Simulation summary

SRO (No. 74) | r2SCAN+D3(BJ)-ATM | conventional cell volume (Z = 4): 241.3 Å³